First-principles data

Compound & Symmetry & Method & Result \\
\hline
PdNa$_{2}$C$_{2}$ & P-3m1, No. 164 & r²SCAN & d$_{NN}$(C–C) 1.26 angstrom; nearest-neighbour Pd–C distance 1.99 angstrom; nearest-neighbour Na–C distance 2.61 angstrom \\
TlBiF6 & P-31c & r²SCAN & nearest-neighbour Tl–F distance 2.17 angstrom; nearest-neighbour Bi–F distance 2.26 angstrom \\
PdNiFe & I4mm, No. 107 & r²SCAN & nearest-neighbour Fe–Ni distance 2.48 angstrom; nearest-neighbour Ni–Pd distance 2.65 angstrom \\
AgMoHf$_{2}$ & P4/mmm, No. 123 & r²SCAN & nearest-neighbour Hf–Mo distance 2.83 angstrom; nearest-neighbour Hf–Ag distance 2.99 angstrom \\
Pt$_{4}$Pd$_{2}$Rh$_{3}$ & C2/m, No. 12 & r²SCAN & d$_{NN}$(Pt–Pt) 2.72 angstrom; d$_{NN}$(Rh–Rh) 2.72 angstrom; nearest-neighbour Pd–Pt distance 2.73 angstrom; nearest-neighbour Rh–Pd distance 2.74 angstrom \\
Cr$_{5}$Ba$_{5}$O$_{14}$ & C2/m, No. 12 & r2SCAN+U & nearest-neighbour Cr–O distance 1.69 angstrom; nearest-neighbour Ba–O distance 2.66 angstrom \\
Al$_{4}$Pd$_{6}$Ca & P-6m2, No. 187 & r²SCAN & nearest-neighbour Pd–Al distance 2.50 angstrom; nearest-neighbour Ca–Pd distance 3.17 angstrom \\
AlCuFrF$_{6}$ & Imma, No. 74 & r²SCAN & nearest-neighbour Al–F distance 1.79 angstrom; nearest-neighbour Cu–F distance 1.90 angstrom; nearest-neighbour Fr–F distance 3.08 angstrom \\
In$_{3}$IrLa$_{3}$Ge$_{2}$ & P-62m, No. 189 & r²SCAN & nearest-neighbour Ir–In distance 2.86 angstrom; nearest-neighbour In–Ge distance 2.95 angstrom; nearest-neighbour La–Ir distance 3.05 angstrom \\